Q: What does DFT (r2SCAN) give for AlSiP (#156)?
A: The bulk over shear modulus is 1.62, the longitudinal sound speed is 8.44 km/s, the transverse sound speed is 4.91 km/s, the mean sound speed is 5.45 km/s, the Debye temperature is 593 K and the minimum lattice thermal conductivity is 1.4 W/(m K).

Q: What does hybrid DFT (HSE06) give for CeSn7O16 (#113) (spin polarization neglected)?
A: The energy of formation is -1.87 eV per atom.

Task: estimate the r2SCAN with HSE06 band edges result for Ta on Y's site in T-YTaO4 (I41/a) (remark: further charges may be stable).
Answer: transition level above valence band (+2/+1) 4.09 eV, transition level below conduction band (+2/+1) 1.96 eV, transition level above valence band (+1/0) 5.05 eV and transition level below conduction band (+1/0) 1.00 eV

Q: What does r2SCAN+rVV10 give for ordered In0.875Al0.125Sb (#216)?
A: The calculated band gap with spin-orbit coupling is 0.12 eV.

Task: estimate the DFT (r2SCAN) result for the (0 1 1) facet of Pt5Si3 (#55) (remark: perhaps lowered by a distortion).
Answer: surface energy 1.17 J/m²

Q: What does DFT (r2SCAN) give for V3In (#223)?
A: The density is 7.323 g/cm³, the mean distance to the nearest neighbour is 2.549 Å, the lattice constant a is 4.951 Å and the mean distance from the V site to its 14 nearest neighbours is 2.877 Å.

Task: estimate the DFT (r2SCAN) result for BaP10 (#36).
Answer: mean electron mass 1.40 electron masses

Q: What does N12 give for an aluminum-on-mercury substitution (site 5 of 5) in CdHg5STe5 (#8) (on 1 of 15 sublattice sites)?
A: The calculated gap between filled and empty levels is 0.000 eV.

Task: estimate the r2SCAN+U result for Fe7(PO4)6 (P-1).
Answer: net moment 0.00 μB per atom

Q: What does r2SCAN+rVV10 with HSE06 band edges give for Si on Sb's site in orthorhombic Sb2Se3 (Pnma) (site 4c at 0.36 0.25 0.96, in the growth that favours it most)?
A: The formation energy with Fermi level in mid gap is 0.96 eV.

Task: estimate the DFT (r2SCAN) result for NiAs-type niobium monosulfide (pressurized to 7.5 GPa).
Answer: change in volume -3.670 %

Q: What does r2SCAN+rVV10 give for amorphous As21Sb16Se50Te13?
A: The density is 4.989 g/cm³, the mean bond length is 2.561 Å and the formation energy is -0.064 eV/atom.

Task: estimate the r2SCAN + spin-orbit coupling result for AgCuZrSe3 (Cmcm).
Answer: valence spin splitting 0.00 meV, valence spin splitting coefficient α 0.00 eV Å, conduction spin splitting 0.00 meV and conduction spin splitting coefficient α 0.00 eV Å

Task: estimate the DFT (r2SCAN) result for ordered Rb0.5K0.5PbF3 (#38).
Answer: energy above hull 35 meV/atom, cohesive energy 3.93 eV/atom, density 5.25 g/cm³ and formation energy with spin-orbit coupling -2.607 eV/atom

Task: estimate the r2SCAN+rVV10 result for Ba8Pd3As (#166).
Answer: mean Bader charge (Ba) 0.86 e, mean Bader charge (Pd) -1.63 e and mean Bader charge (As) -1.87 e

Task: estimate the DFT (r2SCAN) result for Ti3Ge2 (#127) (remark: metallic, and in good metals electrons carry most of the heat).
Answer: bulk over shear modulus 1.52, longitudinal sound speed 6.59 km/s, transverse sound speed 3.90 km/s, mean sound speed 4.32 km/s, Debye temperature 511 K and minimum lattice thermal conductivity 1.3 W/(m K)